First-principles data

r²SCAN run on LaGaPoO6 [P-31c] finished: Ga 4p orbital occupancy per atom = 0.7, Ga 4p-band center vs. VBM (occupied states) = -3.01 eV, Po 6p orbital occupancy per atom = 1.3, Po 6p-band center vs. VBM (occupied states) = -4.22 eV, O 2p orbital occupancy per atom = 4.9, O 2p-band center vs. VBM (occupied states) = -1.66 eV
r²SCAN run on La2Pd2Si [C2/c] finished: Si 3p orbital occupancy per atom = 3.0, Si 3p-band center vs. E_F (occupied states) = -2.52 eV
r2SCAN+rVV10 run on La2Ge2Bi [P4/mbm] finished: La 5d orbital occupancy per atom = 2.1, La 5d-band center vs. E_F (occupied states) = -2.45 eV, La 4f orbital occupancy per atom = 0.2, La 4f-band center vs. E_F (occupied states) = -1.60 eV, Ge 4s orbital occupancy per atom = 1.4, Ge 4s-band center vs. E_F (occupied states) = -8.40 eV
r²SCAN run on Ca2MgScSe4 [P2/m] finished: Sc 3d orbital occupancy per atom = 1.8, Sc 3d-band center vs. E_F (occupied states) = -3.33 eV, Se 4p orbital occupancy per atom = 5.2, Se 4p-band center vs. E_F (occupied states) = -4.68 eV
r²SCAN run on LaGdCu2O2S2 [P4mm] finished: La 5d orbital occupancy per atom = 1.3, La 5d-band center vs. VBM (occupied states) = -4.04 eV, La 4f orbital occupancy per atom = 0.2, La 4f-band center vs. VBM (occupied states) = -2.99 eV, Gd 5d orbital occupancy per atom = 1.3, Gd 5d-band center vs. VBM (occupied states) = -4.03 eV
r2SCAN+rVV10 run on Na2Cu2TiTe4 [C2/m] finished: Te 5p orbital occupancy per atom = 4.8, Te 5p-band center vs. E_F (occupied states) = -3.16 eV
r2SCAN+rVV10 run on NH4CdBr3 [Pnma] finished: N 2p orbital occupancy per atom = 4.2, N 2p-band center vs. VBM (occupied states) = -8.02 eV, H 1s orbital occupancy per atom = 0.5, H 1s-band center vs. VBM (occupied states) = -8.02 eV, Cd 4d orbital occupancy per atom = 10, Cd 4d-band center vs. VBM (occupied states) = -6.99 eV
r2SCAN+rVV10 run on CaIn4Bi2 [P21/c] finished: Bi 6p orbital occupancy per atom = 3.4, Bi 6p-band center vs. E_F (occupied states) = -2.55 eV
r²SCAN run on Ba2Ag15Ga2 [R-3m] finished: Ba 5p orbital occupancy per atom = 6.0, Ba 5p-band center vs. E_F (occupied states) = -13.98 eV, Ag 4d orbital occupancy per atom = 9.9, Ag 4d-band center vs. E_F (occupied states) = -4.88 eV, Ga 4s orbital occupancy per atom = 1.5, Ga 4s-band center vs. E_F (occupied states) = -5.74 eV
r²SCAN run on Mn3Ni [Fm-3m] finished: Mn 3d orbital occupancy per atom = 5.6, Mn 3d-band center vs. E_F (occupied states) = -3.41 eV, Ni 3d orbital occupancy per atom = 8.8, Ni 3d-band center vs. E_F (occupied states) = -2.42 eV
r²SCAN run on YRhPt2Si2 [P-3m1] finished: Y 4d orbital occupancy per atom = 2.0, Y 4d-band center vs. E_F (occupied states) = -2.59 eV, Rh 4d orbital occupancy per atom = 8.4, Rh 4d-band center vs. E_F (occupied states) = -2.72 eV, Pt 5d orbital occupancy per atom = 8.9, Pt 5d-band center vs. E_F (occupied states) = -4.39 eV
r²SCAN run on AgTa2F11 [Ibam] finished: Ag 4d orbital occupancy per atom = 9.9, Ag 4d-band center vs. VBM (occupied states) = -0.29 eV, Ta 5d orbital occupancy per atom = 2.0, Ta 5d-band center vs. VBM (occupied states) = -6.28 eV, F 2p orbital occupancy per atom = 5.5, F 2p-band center vs. VBM (occupied states) = -4.62 eV